We ran DFT (r2SCAN) on AlNiS2 in I212121 and found that its effective density of states at the valence band edge at 300 K is 1.4e+19 per cm³, its energy separation to the next valence band of the same spin is 0.67 eV and its energy separation between the spin-up and spin-down valence-band maxima is 0.66 eV. When Zr2ZnAg2F14 in C2/m is calculated with DFT (r2SCAN), the cohesive energy (E_coh) is 4.57 eV per atom and the density is 4.42 g/cm^3. When Cu2Mo5 in C2/m is calculated with DFT-PBEsol, the E_f is 0.3 eV per atom. When MgTiNi in P4/nmm is calculated with DFT (r2SCAN), the incompressibility is 80 GPa.